formula & space group & system & theory & remark & result \\
\hline
TiCo2Pd & P4/mmm & - & r²SCAN & - & log-log slope of magnetic moment versus volume 1.43; bulk modulus (K) 175 GPa \\
(100) FeSi-type RuGe surface & - & - & PBEsol & - & surface energy σ 1.91 J/m^2 \\
Fe$_2$WMoS$_8$ & Imm2 & - & OFR2 & doubtful: it includes the strain energy of another functional's geometry & formation enthalpy -0.67 eV per atom \\
TiMn3Rh4 & P4/mmm & - & r²SCAN & - & electric field gradient V$_{zz}$ at Ti 1.46 ×10²¹ V/m²; η of the EFG at Ti 0.00; magnitude of e²qQ/h at the Ti site 8.71 MHz; maximum titanium nuclear quadrupole resonance (NQR) frequency 1.87 MHz \\
HgZn2S3 & Fdd2 & S on Zn's site, site 8a at 0 0 1.0 & r2SCAN with HSE06 band edges & - & charge-state transition level (1+/2+) referenced to the VBM 0.46 eV; charge-state transition level (1+/2+) under the CBM 1.64 eV; charge-state transition level (0/1+) referenced to the VBM 0.92 eV; charge-state transition level (0/1+) under the CBM 1.18 eV; charge-state transition level (1−/0) referenced to the VBM 1.61 eV; charge-state transition level (1−/0) under the CBM 0.50 eV \\
Sr$_2$In$_2$O$_5$ & C2/m & Mn$_{\mathrm{In}}$ center, growth conditions giving the lowest defect formation energy & r2SCAN with HSE06 band edges & further charges may be stable & charge-state +2 formation energy (E$_F$ at the VB maximum) -1.70 eV \\
Hf$_4$IrAs & P4/mcc & - & r²SCAN & - & Fermi-level DOS projected onto Hf 5d orbitals (per eV per Hf atom) 0.87; Fermi-level DOS projected onto Ir 5d orbitals (per eV per Ir atom) 0.33; Fermi-level DOS projected onto As 4s orbitals (per eV per As atom) 0.022; Fermi-level DOS projected onto As 4p orbitals (per eV per As atom) 0.13 \\
CaTi2SnO6 & Amm2 & - & G0W0@r2SCAN, before the exciton & - & theoretical fundamental gap from G0W0 without electron–hole interaction 3.57 eV \\
KCdBr$_3$ & R-3 & - & r2SCAN+rVV10 & - & average volume per atom 32.9 Å³/atom \\
amorphous Ge11Se81S8 & - & - & r2SCAN+rVV10 & a learned potential made the glass & mass density ρ$_m$ 4.01 g/cm3 \\
GeTiO3 & I4/m & - & PBEsol & - & electron band mass 0.77 m_0 \\
Y$_5$Al & P4/mmm & - & r²SCAN & - & worst-axis ρ$_{0λ}$ 175 ×10⁻¹⁶ Ω m² \\
La8PtIn2 & C2/m & - & r²SCAN & - & stiffness matrix element C$_{44}$ 14.1 GPa; stiffness matrix element C$_{55}$ 13.5 GPa; stiffness matrix element C$_{66}$ 17.2 GPa; stiffness matrix element C$_{15}$ -6.0 GPa; stiffness matrix element C$_{25}$ 8.3 GPa; stiffness matrix element C$_{35}$ -0.6 GPa \\
Cs$_4$KMn$_3$Br$_{12}$ & Im-3m & - & r2SCAN+U+rVV10 & - & η of the EFG at Mn 0.00; magnitude of e²qQ/h at the Mn site 38.6 MHz; maximum manganese nuclear quadrupole resonance (NQR) frequency 11.6 MHz \\
C$_8$H$_{12}$CuN$_6$O$_4$ & P-1 & - & r2SCAN+rVV10 & - & nitrogen 2p occupation number per atom 3.1; band center ε_2p − E$_{VBM}$ of occupied N states -5.95 eV; hydrogen 1s occupation number per atom 0.7; band center ε_1s − E$_{VBM}$ of occupied H states -6.78 eV \\
MnGa$_2$Br$_2$Cl$_6$ & C2/m & - & r2SCAN+U+rVV10 shifted to the HSE06 gap & - & n(0) 1.78; ε$_∞$ 3.15; index of refraction n for 589 nm light 1.81; optical birefringence (λ → ∞) 0.096; birefringence at a wavelength of 589 nm 0.105; constringence 36 \\